DFT results

1. InGe2NbO8 (space group I-4m2): DFT (r2SCAN) electron Frohlich coupling 3.04, electron polaron binding 221 meV, electron polaron mass 3.4 m_e, mean longitudinal polar phonon 70 meV
2. CsPO2N2H4 (space group P43212): DFT (r2SCAN) electron Frohlich coupling 3.20, electron polaron binding 108 meV, electron polaron mass 0.88 m_e, hole Frohlich coupling 8.08, mean longitudinal polar phonon 32 meV
3. LiInGeO4 (space group Pnma): DFT (r2SCAN) electron Frohlich coupling 1.64, electron polaron binding 110 meV, electron polaron mass 0.47 m_e, hole Frohlich coupling 4.67, hole polaron binding 331 meV, mean longitudinal polar phonon 66 meV
4. rhombohedral CsPbF3: DFT (r2SCAN) electron Frohlich coupling 5.56, hole Frohlich coupling 4.49, hole polaron binding 188 meV, hole polaron mass 2.1 m_e, mean longitudinal polar phonon 39 meV
5. BiF5 (space group I4/m): r2SCAN+rVV10 and r2SCAN electron Frohlich coupling 4.34, electron polaron binding 166 meV, electron polaron mass 2.7 m_e, hole Frohlich coupling 14.2, mean longitudinal polar phonon 36 meV
6. Ba3In2O5F2 (space group I4/mmm): DFT (r2SCAN) electron Frohlich coupling 2.68, electron polaron binding 118 meV, electron polaron mass 0.64 m_e, hole Frohlich coupling 4.62, hole polaron binding 209 meV, mean longitudinal polar phonon 42 meV
7. SrSb2O4 (space group C2/m): r2SCAN+rVV10 and r2SCAN electron Frohlich coupling 2.86, electron polaron binding 161 meV, hole Frohlich coupling 3.91, hole polaron binding 221 meV, mean longitudinal polar phonon 55 meV
8. KF·4H2O (space group P21/c): r2SCAN+rVV10 and r2SCAN electron Frohlich coupling 4.49, electron polaron binding 204 meV, electron polaron mass 1.7 m_e, mean longitudinal polar phonon 43 meV
9. tetragonal Sr2MgWO6: DFT (r2SCAN) electron Frohlich coupling 3.59, electron polaron binding 256 meV, electron polaron mass 3.8 m_e, mean longitudinal polar phonon 68 meV
10. SrZnSb (space group C2/m): r2SCAN+rVV10 and r2SCAN electron Frohlich coupling 0.523, electron polaron binding 9.6 meV, electron polaron mass 0.43 m_e, hole Frohlich coupling 0.488, hole polaron binding 9.1 meV, hole polaron mass 0.40 m_e
11. Zr2Pt2AlBi (space group I-42d): DFT (r2SCAN) electron Frohlich coupling 0.257, electron polaron binding 6.2 meV, electron polaron mass 0.81 m_e, hole Frohlich coupling 0.422, hole polaron binding 10 meV
12. Mg(NH3)2Br2 (space group Pnma): r2SCAN+rVV10 and r2SCAN electron Frohlich coupling 2.05, electron polaron binding 75 meV, electron polaron mass 0.52 m_e, hole Frohlich coupling 4.18, hole polaron binding 157 meV, hole polaron mass 4.0 m_e
13. BaB2Se4 (space group Cc): r2SCAN+rVV10 and r2SCAN electron Frohlich coupling 2.85, electron polaron binding 48 meV, electron polaron mass 2.3 m_e, hole Frohlich coupling 3.00, hole polaron binding 51 meV, hole polaron mass 2.5 m_e
14. Pb2(PO4)I (space group P21/c): DFT (r2SCAN) electron Frohlich coupling 3.35, electron polaron binding 99 meV, electron polaron mass 1.2 m_e, hole Frohlich coupling 6.58, mean longitudinal polar phonon 28 meV
15. Ca2TiO(PO4)2 (space group Cc): DFT (r2SCAN) electron Frohlich coupling 8.10, mean longitudinal polar phonon 62 meV
16. CaB4O6F2 (space group P-1): DFT (r2SCAN) electron Frohlich coupling 3.00, electron polaron binding 230 meV, electron polaron mass 1.2 m_e, hole Frohlich coupling 16.2, mean longitudinal polar phonon 74 meV
17. Ho2O2(SO4) (space group C2/c): DFT (r2SCAN) electron Frohlich coupling 3.54, electron polaron binding 209 meV, electron polaron mass 2.5 m_e, hole Frohlich coupling 6.47, mean longitudinal polar phonon 56 meV
18. Ca3SbBO3 (space group P63/mmc): DFT (r2SCAN) electron Frohlich coupling 2.00, electron polaron binding 86 meV, electron polaron mass 1.1 m_e, hole Frohlich coupling 2.45, hole polaron binding 106 meV, hole polaron mass 2.6 m_e
19. MgGeO3 (space group P21/m): r2SCAN+rVV10 and r2SCAN electron Frohlich coupling 1.65, electron polaron binding 124 meV, electron polaron mass 0.53 m_e, hole Frohlich coupling 5.52, mean longitudinal polar phonon 74 meV
20. spinel HgIn2S4: DFT (r2SCAN) electron Frohlich coupling 0.518, electron polaron binding 15 meV, electron polaron mass 0.099 m_e, hole Frohlich coupling 1.81, hole polaron binding 52 meV, hole polaron mass 1.4 m_e
21. Bi4MgO9 (space group P2/c): DFT (r2SCAN) electron Frohlich coupling 2.19, electron polaron binding 110 meV, electron polaron mass 1.4 m_e, hole Frohlich coupling 3.29, hole polaron binding 171 meV
22. Mg3BN3 (space group P63/m): DFT (r2SCAN) electron Frohlich coupling 0.974, electron polaron binding 78 meV, electron polaron mass 0.40 m_e, hole Frohlich coupling 2.39, hole polaron binding 197 meV, hole polaron mass 3.3 m_e
23. Ga2GeS (space group I-42d): DFT (r2SCAN) electron Frohlich coupling 0.141, electron polaron binding 5.1 meV, electron polaron mass 0.089 m_e, mean longitudinal polar phonon 36 meV
24. Pd2OCl2 (space group I41/amd): DFT (r2SCAN) electron Frohlich coupling 0.648, electron polaron binding 20 meV, electron polaron mass 1.6 m_e, hole Frohlich coupling 0.685, hole polaron binding 21 meV, hole polaron mass 1.9 m_e